DFT results

compound, space group, theory, result
AgCs₂NbS₄, "Fddd, orthorhombic", r2SCAN, unit cell volume 2125 Å³; number of formula units Z 8
Fe₅Ge, "Cmmm, orthorhombic", PET-OMat-S (machine-learned potential), unit cell volume (12 atoms) 141.5 Å³; volume per atom 11.79 Å³
Fe₂VW, "P4/mmm, tetragonal", PET-OMat-S (machine-learned potential), unit cell volume 49.67 Å³; number of formula units Z 1
ordered In₀.₅Ga₀.₅P₀.₅As₀.₅, "Cm, monoclinic", r2SCAN, unit cell volume (16 atoms) 387.8 Å³
AlGa₃Sb₄, "P4̄m2, tetragonal", r2SCAN+D3(BJ), unit cell volume 228.9 Å³; number of formula units Z 1
Ca3Ni2Ge4, C2/m, r2SCAN, unit cell volume (18 atoms) 374.4 Å³
Mg2SnSiN4, I-4, PBEsol, unit cell volume (16 atoms) 195.4 Å³
TiP-type zirconium monoarsenide, -, PET-OMat-S (machine-learned potential), unit cell volume (8 atoms) 165.0 Å³; volume per atom 20.63 Å³
lanthanum gallate, "P6₃/mmc, hexagonal", PBE, unit cell volume 144.8 Å³; number of formula units Z 2
GaInSe₂Te, "Cm, monoclinic", rVV10, unit cell volume 583.2 Å³; number of atoms in the cell 20; volume per atom 29.16 Å³
Cd₂SSe₂Sn, "P3̄m1, trigonal", r2SCAN, unit cell volume (6 atoms) 141.1 Å³
C13H13FO4, P21, r2SCAN+rVV10, unit cell volume (62 atoms) 534.4 Å³
ordered Mg₀.₄Cd₀.₄Zn₀.₂Te, "R3m, rhombohedral", HSE06, "unit cell volume (hexagonal axes, 30 atoms) 1003 Å³"
Cs₂F₄Zn, "I4/mmm, tetragonal", HSEsol+SOC, unit cell volume 256.6 Å³; number of formula units Z 2
Ni2Ge, Pnma, PBE, unit cell volume (Z = 4) 144.0 Å³; volume per atom 12.00 Å³
LiMgZnCoMn2O8, P43, HSE06, unit cell volume (Z = 4) 542.1 Å³